First-principles data

formula & space group & theory & remark & result \\
\hline
TeO₂ (tellurium(IV) oxide) & P2₁/c, no. 14 & HSE06+D3 & - & cell volume V (12 atoms) 181.0 Å³ \\
KTl₂CrCl₆ & R3̄, no. 148 & DFT (r2SCAN) & - & unit cell volume (hexagonal axes) 858.3 Å³; number of formula units Z 3; volume per atom 28.61 Å³ \\
InCuS & Cmme, no. 67 & SevenNet-l3i5 (machine-learned potential) & doubtful: it relaxed to a cell whose proportions differ from the given one's by over 8% & volume of the conventional unit cell 339.3 Å³; number of formula units Z 4 \\
Pd₈Si₂S & C2/m, no. 12 & MACE-MPA-0 (machine-learned potential) & doubtful: it relaxed to a cell whose proportions differ from the given one's by over 8% & unit-cell volume 328.6 Å³; number of atoms in the cell 22; volume per atom 14.94 Å³ \\
MgSbH & P2/m, no. 10 & DFT (r2SCAN) & - & volume of the conventional unit cell 107.6 Å³; number of formula units Z 2 \\
Cr3Rh3S8 & P-1 & DFT (r2SCAN) & - & cell volume 230.0 Å³; number of formula units Z 1 \\
Ca5In2Sb2P4 & Pbam & DFT (r2SCAN) & - & volume of the unit cell 667.4 Å³; number of formula units Z 2 \\
Zr₅Pb₃ & P6₃/mcm, no. 193 & vdW-DF3-opt2 & - & unit cell volume 372.8 Å³; number of formula units Z 2 \\
In₄SbP₃ & I4̄2m, no. 121 & r2SCAN+rVV10 & - & conventional cell volume 441.3 Å³; number of formula units Z 2 \\
Co3Cu3Cd2N2 & P-4m2 & DFT-PBEsol & - & cell volume V 113.2 Å³; number of formula units Z 1 \\
wurtzite indium monophosphide & - & PET-OMAD-S (machine-learned potential) & - & volume of the unit cell 101.7 Å³; number of formula units Z 2; volume per atom 25.42 Å³ \\
MnAu₄ & C2/m, no. 12 & SevenNet-l3i5 (machine-learned potential) & not the ground state & volume of the conventional unit cell (10 atoms) 172.9 Å³ \\